formula & space group & case & method & remark & result & measured \\
\hline
AuRhF$_6$ & R$\bar{3}$ & - & DFT (r2SCAN) & - & vib. entropy (50 K) 19.2 J/(mol K); vib. entropy (100 K) 60.0 J/(mol K); vib. entropy (200 K) 139.2 J/(mol K); vib. entropy (298 K) 200.8 J/(mol K); vib. entropy (600 K) 328.0 J/(mol K); vib. entropy (1000 K) 427.2 J/(mol K) & - \\
HfNiP & P63/mmc & - & DFT (r2SCAN) & - & E_above_hull 6 meV per atom; cohesive energy per atom 5.95 eV atom⁻¹; DOS at the Fermi level 0.50 per eV per atom; band-structure Sommerfeld coefficient γ$_{band}$ 3.51 mJ/(mol K²); mass density 10.35 g cm⁻³; formation enthalpy with spin-orbit coupling -1.150 eV atom⁻¹ & - \\
non-crystalline 75.8HfO$_2$·9.9Al$_2$O$_3$·14.3TiO$_2$ & - & - & r2SCAN+rVV10 & a learned potential made the glass & lattice vibrational entropy at room temperature 2.25 k_B per atom; ZPE 72.2 meV per atom & - \\
RbRhUSe3 & Cmcm & - & r2SCAN+rVV10 & - & E_above_hull 39 meV per atom; cohesive energy per atom 4.67 eV atom⁻¹; DOS at the Fermi level 0.35 per eV per atom; band-structure Sommerfeld coefficient γ$_{band}$ 4.98 mJ/(mol K²); mass density 7.05 g cm⁻³; formation enthalpy with spin-orbit coupling -1.223 eV atom⁻¹ & - \\
Rh$_2$In$_2$Sn & - & (10$\bar{1}$0)-cut slab, film thickness ~8 Å, plane indexed on the ordered lattice, Ga replacing the outermost In atoms & PBEsol+DMFT & - & Sommerfeld coefficient γ 6.940 mJ/(mol K²) & - \\
ordered Hg$_{0.25}$Zn$_{0.75}$S & Pmn2$_1$ & - & DFT (r2SCAN) & - & vib. entropy (50 K) 9.6 J/(mol K); vib. entropy (100 K) 23.8 J/(mol K); vib. entropy (200 K) 48.0 J/(mol K); vib. entropy (298 K) 65.4 J/(mol K); vib. entropy (600 K) 98.6 J/(mol K); vib. entropy (1000 K) 123.8 J/(mol K) & - \\
SrCaNb2O6 & Pmn21 & +0.75% uniaxial strain along [010] & PBEsol+DMFT & - & Sommerfeld coefficient γ 12.25 mJ/(mol K²) & - \\
lacunar spinel V4GeSe8 & F-43m & (001) surface, 5.0 Å film & PBEsol+DMFT & - & Sommerfeld coefficient γ 151.2 mJ/(mol K²) & - \\
Pd$_2$Ge & I4/mmm & - & DFT (r2SCAN) & - & E_above_hull 79 meV per atom; cohesive energy per atom 4.47 eV atom⁻¹; DOS at the Fermi level 0.29 per eV per atom; band-structure Sommerfeld coefficient γ$_{band}$ 2.04 mJ/(mol K²); mass density 9.61 g cm⁻³ & Pd2Ge (Fe2P type, P-62m): density = 10.69 g/cm³ (X-ray density) \\
Zr$_5$AlSb$_3$ & P6$_3$/mcm & - & DFT (r2SCAN) & - & E_above_hull 0.0 meV per atom; cohesive energy per atom 5.21 eV atom⁻¹; DOS at the Fermi level 0.46 per eV per atom; band-structure Sommerfeld coefficient γ$_{band}$ 9.81 mJ/(mol K²); mass density 7.37 g cm⁻³; formation enthalpy with spin-orbit coupling -0.801 eV atom⁻¹ & - \\
SrAg$_2$Si$_2$ & P4/nmm & - & DFT (r2SCAN) & - & E_above_hull 144 meV per atom; cohesive energy per atom 3.55 eV atom⁻¹; DOS at the Fermi level 0.36 per eV per atom; band-structure Sommerfeld coefficient γ$_{band}$ 4.25 mJ/(mol K²); mass density 5.84 g cm⁻³ & SrAg2Si2 (ThCr2Si2 type, I4/mmm): density = 5.94 g/cm³ (X-ray density, X-ray diffraction) \\
Mn$_2$Fe$_3$Al$_3$ & Immm & - & PBEsol+DMFT & - & Sommerfeld coefficient γ 17.744 mJ/(mol K²) & - \\
Pt$_2$CdGa & P4/mmm & - & DFT (r2SCAN) & - & minimum optical phonon frequency ω$_{min}$ at the Γ point (imaginary modes negative) 58.38 1/cm; average linear thermal expansion coefficient at room temperature 13.61 ×10⁻⁶ K⁻¹; Grüneisen parameter at room temperature 2.761; isobaric heat capacity at room temperature 100.76 J/(mol K); entropy at 298.15 K 167.04 J/(mol K) & - \\
Mg$_2$Sc$_2$Ti & I4/mmm & - & PBEsol+DMFT & - & Sommerfeld coefficient γ 11.185 mJ/(mol K²) & - \\
Ta$_2$Rh$_3$Ir$_3$ & Pmmm & - & DFT (r2SCAN) & - & E_above_hull 0.0 meV per atom; cohesive energy per atom 7.41 eV atom⁻¹; DOS at the Fermi level 0.36 per eV per atom; band-structure Sommerfeld coefficient γ$_{band}$ 6.72 mJ/(mol K²); mass density 17.71 g cm⁻³; formation enthalpy with spin-orbit coupling -0.708 eV atom⁻¹ & - \\
Co$_2$Pt$_3$Ni$_2$ & Cm & - & PBEsol+DMFT & - & Sommerfeld coefficient γ 134.12 mJ/(mol K²) & - \\